| Formula | Space group | Theory | Remark | Result |
|---|---|---|---|---|
| Bi2Ca4AsPO12 | No. 8 | MACE-MPA-0+D3(BJ) (machine-learned potential) | - | cell volume (40 atoms) 578.5 Å³ |
| VBaS3 | No. 9 | r2SCAN | - | cell volume (20 atoms) 474.6 Å³; volume per atom 23.73 Å³ |
| Mg4ZnS3Se2 | R3m | PBEsol | - | cell volume (hexagonal axes) 696.6 Å³; number of formula units Z 3; volume per atom 23.22 Å³ |
| SiN2 | Pa-3 | PBEsol | - | cell volume 87.66 Å³; number of formula units Z 4 |
| AgTlSe2 | No. 162 | HSEsol | - | cell volume (24 atoms) 649.2 Å³; volume per atom 27.05 Å³ |
| Ir4V2Ti2ScY | No. 21 | PBEsol | doubtful: it relaxed to a cell whose proportions differ from the given one's by over 8% | cell volume (Z = 2) 355.9 Å³ |
| Hf3BN2 | Immm | r2SCAN+rVV10 | - | cell volume (12 atoms) 146.9 Å³; volume per atom 12.24 Å³ |
| SnPtTe | No. 14 | r2SCAN+rVV10 | - | cell volume (Z = 4) 287.8 Å³ |
| Co2CrFe3O8 | R-3m | PBE | not the ground state | cell volume (hexagonal axes) 413.0 Å³; number of formula units Z 3; volume per atom 9.834 Å³ |
| Zr5Se6Te4 | No. 156 | rev-vdW-DF2 | - | cell volume 405.0 Å³; number of formula units Z 1 |
| BiSrPbSbO6 | No. 216 | AM05 | - | cell volume 612.9 Å³; number of atoms in the cell 40 |
| ordered Mg0.75Cd0.25S | No. 12 | MACE-MPA-0 (machine-learned potential) | - | cell volume 297.4 Å³; number of atoms in the cell 16; volume per atom 18.59 Å³ |
| InBN2 | No. 8 | MACE-MPA-0 (machine-learned potential) | - | cell volume (Z = 4) 189.5 Å³; volume per atom 11.84 Å³ |
| Ta2Nb3VN3 | Cm | PBEsol | - | cell volume (Z = 2) 228.6 Å³; volume per atom 12.70 Å³ |
| InCoHf2 | No. 12 | r2SCAN | - | cell volume 308.3 Å³; number of formula units Z 4; volume per atom 19.27 Å³ |
| MoRhCu4 | F-43m | r2SCAN | - | cell volume (Z = 4) 297.0 Å³; volume per atom 12.38 Å³ |
| In3P2As | No. 119 | PBEsol | - | cell volume (Z = 2) 315.4 Å³; volume per atom 26.29 Å³ |
| Fe10CoPd | P-1 | PBEsol | - | cell volume (12 atoms) 138.2 Å³; volume per atom 11.51 Å³ |
| CuSrBaSb | No. 216 | PET-OMat-S+D3(BJ) (machine-learned potential) | - | cell volume 502.0 Å³; number of formula units Z 4; volume per atom 31.38 Å³ |
| GaCo3Mo2 | No. 194 | r2SCAN | - | cell volume (12 atoms) 153.7 Å³ |
| HfSe2 | No. 12 | optB88-vdW | - | cell volume 309.3 Å³; number of atoms in the cell 12 |
| CuCdBS3 | Cc | HSEsol | - | cell volume (24 atoms) 403.9 Å³ |
| HfWO5 | Pmn21 | r2SCAN | - | cell volume 199.3 Å³; number of atoms in the cell 14 |
| CdZn2PbSSe3 | No. 25 | PBEsol | - | cell volume (8 atoms) 211.1 Å³; volume per atom 26.39 Å³ |